Simulation summary

| formula | functional | work of separation per unit area [J/m2] | shortest interatomic distance across the interface [Å] | dipole potential step across the interface [eV] |
|---|---|---|---|---|
| orthorhombic Sr3Sn2O7(001) on tetragonal copper indium diselenide (103) | r2SCAN+rVV10 | 1.35 | 2.06 | -0.87 |